Calculated properties

formula, space group, system, method, remark, result, experiment
Ba2Ag3InGa4, "P-4m2, No. 115", -, r²SCAN, -, shortest Ag–Ga distance 2.69 angstrom; shortest In–Ga distance 2.78 angstrom; shortest Ba–Ga distance 3.52 angstrom, -
CaSn2S4, "Cmmm, No. 65", -, r2SCAN+rVV10, -, mass per unit volume 4.17 g/cm3; signed distance to the hull of all other phases (positive above) 196 meV/atom; E_coh per atom 3.95 eV/atom; electronic density of states at the Fermi level N(E_F) 0.26 per eV per atom, -
amorphous Si79Ti16Mg5 oxide, -, -, r2SCAN+rVV10, a learned potential made the glass; this method failed its lab check; its conductivities tend to be low, Allen–Feldman κ at 100 K 0.453 W m-1 K-1; Allen–Feldman κ at 150 K 0.616 W m-1 K-1; Allen–Feldman κ at 200 K 0.727 W m-1 K-1; Allen–Feldman κ at 250 K 0.807 W m-1 K-1; Allen–Feldman κ at 400 K 0.950 W m-1 K-1; Allen–Feldman κ at 500 K 1.00 W m-1 K-1, -
iron carbonate, "C2/c, No. 15", -, r2SCAN+U and HSE06, -, low-frequency dielectric constant 8, "FeCO3 (siderite, R-3c): static permittivity = 6.78 (natural mineral)"
Ba2Co2As2N, "P-1, No. 2", -, r²SCAN, -, elastic stiffness constant C45 0.3 GPa; elastic stiffness constant C46 3.5 GPa; elastic stiffness constant C56 -6.3 GPa, -
Nb6CrGa2, P-62m, -, r²SCAN, -, total magnetic moment per atom 0.0 Bohr magnetons per atom, -
RbCa2NpBr8, "P2/m, No. 10", -, r2SCAN+U, -, E_above_hull 64 meV/atom; mass per unit volume 3.94 g/cm3, -
LaIr2SnP, "P4/nmm, No. 129", -, r²SCAN, "metallic, and in good metals electrons carry most of the heat", B/G ratio 2.39; longitudinal wave velocity 4.55 km s⁻¹; S-wave velocity V_S 2.36 km s⁻¹; average sound velocity 2.64 km s⁻¹; Debye temperature (Θ_D) 291 K; minimum lattice contribution to the thermal conductivity 0.71 W m-1 K-1, -
Cs2LiAl3F12, "R-3m, No. 166", -, r²SCAN, -, CBM effective mass 0.51 mₑ, -
LiSr2RuO6, "P2_1/c, No. 14", -, HSE, -, calculated direct gap E_g^dir 1.01 eV, -
Mn2RhSe4, Cm, -, r²SCAN, -, product of resistivity and electron mean free path along the least favourable axis 51.7 ×10⁻¹⁶ Ω m², -
InGaZnO4, P2/m, "N on O's site next to interstitial F, an ordered alloy", HSE, N_O–F_i(0) can rearrange into a lower defect; the host may rearrange around N_O–F_i(0); N_O–F_i can rearrange into a lower defect, (0/−1) acceptor level above the valence band 2.27 eV; (0/−1) acceptor level below the conduction band 0.71 eV, -